Calculated properties

| Compound | Space group | System | Functional | Remark | Result |
|---|---|---|---|---|---|
| Ba2Pd5Pt5 | Pmmm | - | DFT-r2SCAN | - | formation energy -0.51 eV per atom |
| ZrPd | Pmma | - | DFT-r2SCAN | - | volume 18.3 Å³ per atom |
| Ba1 Rh1 Zn2 | No. 166 | - | DFT-r2SCAN | - | electrons per atom (filled shells, Ba 5p) 6.0; band centre from the Fermi level (filled shells, Ba 5p) -14.08 eV; electrons per atom (filled shells, Rh 4d) 8.9; band centre from the Fermi level (filled shells, Rh 4d) -1.88 eV; electrons per atom (filled shells, Zn 3d) 10; band centre from the Fermi level (filled shells, Zn 3d) -7.27 eV |
| Mg1 O4 Rb1 V1 | No. 216 | - | DFT-r2SCAN | - | electrons per atom (filled shells, Rb 4p) 6.0; band centre from the valence band top (filled shells, Rb 4p) -9.55 eV; electrons per atom (filled shells, V 3d) 2.9; band centre from the valence band top (filled shells, V 3d) -2.87 eV; electrons per atom (filled shells, O 2p) 5.1; band centre from the valence band top (filled shells, O 2p) -1.74 eV |
| Pd1 Pt4 Sb2 | No. 123 | - | DFT-r2SCAN | - | mean interband ε2 from 800 to 2500 nm 33 |
| BeAlSiO4(OH) | P21/c | - | DFT-r2SCAN | - | electrons per atom (filled shells, Al 3p) 0.7; band centre from the valence band top (filled shells, Al 3p) -4.19 eV; electrons per atom (filled shells, H 1s) 0.3; band centre from the valence band top (filled shells, H 1s) -5.72 eV; electrons per atom (filled shells, Si 3p) 0.9; band centre from the valence band top (filled shells, Si 3p) -4.52 eV |
| Cu2SiTe3 | Cc | - | r2SCAN+rVV10 | - | elastic constant (C44) 24.4 GPa; elastic constant (C55) 23.8 GPa; elastic constant (C66) 32.9 GPa; elastic constant (C15) 9.7 GPa; elastic constant (C25) -9.6 GPa; elastic constant (C35) 0.2 GPa |
| Fe3 Rh5 Sn5 Ti5 | No. 119 | double counting: fixed, bands: r2scan, kelvin: 600 | r2SCAN+DMFT at 600 K with a fixed double counting | - | magnetic ions' share of the states at the poorer edge of the gap by DMFT, taken as 0 if there is no gap or a wide band sets it 0.00 % |
| CaMgAg | Cmcm | - | DFT-r2SCAN | - | plasma frequency 5.17 eV; rms Fermi velocity 7.09 ×10⁵ m/s; resistivity times mean free path 14.0 ×10⁻¹⁶ Ω m²; lowest plasma frequency 4.32 eV; highest plasma frequency 6.27 eV; resistivity times mean free path along best axis 10.7 ×10⁻¹⁶ Ω m² |
| Ag2 Ba1 Ge1 S4 | No. 121 | electrons | r2SCAN + SOC | - | Seebeck coefficient at 300 K (doping 1e+18 per cm³) -311 μV/K; Seebeck coefficient at 300 K (doping 1e+19 per cm³) -134 μV/K; Seebeck coefficient at 300 K (doping 1e+20 per cm³) -36 μV/K |
| Hf4 Pt1 Zn1 | No. 123 | - | LAK | - | volume 20.1 Å³ per atom |
| Al4 Ca1 Y5 | No. 123 | - | DFT-r2SCAN | - | formation energy -0.33 eV per atom |
| ZrTa3Fe7Co | P3m1 | - | DFT-PBEsol | - | net magnetic moment 0.10 μB per atom |
| La1 Os2 Si2 Yb1 | No. 99 | - | DFT-r2SCAN | - | calculated band gap 0.00 eV |
| In1 Ir2 Y2 | No. 15 | - | DFT-r2SCAN | - | states at the Fermi level 0.72 per eV per atom |
| (110) Mg1 O6 P2 surface | No. 15 | O-terminated, with P beneath, from the bulk band edges | DFT-r2SCAN | - | surface electron affinity 3.90 eV |
| Cd1 Sn1 Te4 Zn2 | No. 82 | - | DFT (LDA) | doubtful: the gap is so narrow that the bands may be inverted | hole mass (harmonic mean over directions) 0.438 m_e |
| LaIn3 | Pm-3m | - | DFT-r2SCAN | without LO-TO splitting | highest zone-center phonon frequency 143 cm⁻¹ |
| RhGaBr6 | C2 | - | r2SCAN+D3(BJ) | without LO-TO splitting | highest zone-center phonon frequency 264 cm⁻¹ |
| (001) I2 In1 surface | No. 52 | slab thickness = 5.5 Å | DFT-r2SCAN | - | calculated band gap 2.56 eV |
| P2 Se6 Ti1 | No. 146 | - | r2SCAN and r2SCAN+rVV10 | - | electronic permittivity 8.97; ionic permittivity 3.48; refractive index 2.99; birefringence 0.730; reflectance below the gap 0.249; electronic polarisability 40.1 Å³ per formula unit |
| Ca1 Mo1 N4 Sr2 | No. 31 | - | DFT-r2SCAN | elastically unstable | elastic constant (C44) 44.7 GPa; elastic constant (C55) 41.8 GPa; elastic constant (C66) -6.5 GPa |
| Zr3Ga | P63/mmc | - | DFT-HSE06 | without LO-TO splitting | highest zone-center phonon frequency 234 cm⁻¹ |
| Ag1 Ho1 Se2 | No. 109 | - | DFT-r2SCAN | - | field gradient Vzz (Ag) 4.10 ×10²¹ V/m²; field gradient's asymmetry (Ag) 0.37 |
| Ba2 Bi1 Co1 O5 | No. 36 | - | DFT-HSE06 | - | electronic permittivity 4.60; refractive index 2.14; birefringence 0.188; reflectance below the gap 0.132; electronic polarisability 20.4 Å³ per formula unit |
| Al3 Ga1 P4 | No. 215 | Co_Al defect | the study of a defect (r2SCAN, against HSE06's band edges) | - | defect's formation energy in mid-gap, under the growth that favours it 1.60 eV |
| Cu5 Si1 Zn1 | No. 63 | - | DFT-r2SCAN | - | colour CIELAB (L*) 84; colour CIELAB (a*) -1; colour CIELAB (b*) 4; colour CIELAB (C*) 4 |
| Rh1 Ru7 | No. 35 | - | DFT-r2SCAN | - | electron-phonon coupling constant λ 0.472; electrons' mean free path at 300 K 6.647 nm |
| O1 S2 Sr3 | No. 15 | - | DFT-r2SCAN | - | shear modulus 34.2 GPa; Young's modulus 84.6 GPa; Poisson ratio 0.24; density 3.90 g/cm³; hydrostatic bulk modulus 52.4 GPa; universal anisotropy index 0.13 |
| Ge1 Pd1 Zr1 | No. 187 | - | DFT (LDA) | doubtful: it includes the strain energy of another functional's geometry | energy relative to the Pnma structure 104.5 meV/atom |
| CoB | P-6m2 | on the lattice of RuB | DFT-HSE06 | - | lowest optical phonon at the zone centre (negative if imaginary) -410.7 cm⁻¹ |
| NbPd6Ga | P4/mmm | - | DFT-r2SCAN | - | mean interband ε2 from 800 to 2500 nm 42 |